First-principles data

According to r2SCAN, Al2Co6Hf3 (space group #229) has an energy above hull (E_hull) of 121 meV per atom, a cohesive energy Ec of 5.33 eV/atom, a D(EF) of 1.01 per eV per atom, an unenhanced Sommerfeld coefficient γ of 26.2 mJ/(mol K²), a crystallographic density Dx of 10.18 g cm⁻³ and a formation energy with SOC of -0.367 eV/atom.
According to r2SCAN, Au3Mg2Ca3 (space group #193) has an energy above hull (E_hull) of 43 meV per atom, a cohesive energy Ec of 3.18 eV/atom, a D(EF) of 0.56 per eV per atom, an unenhanced Sommerfeld coefficient γ of 10.48 mJ/(mol K²), a crystallographic density Dx of 6.59 g cm⁻³ and a formation energy with SOC of -0.699 eV/atom.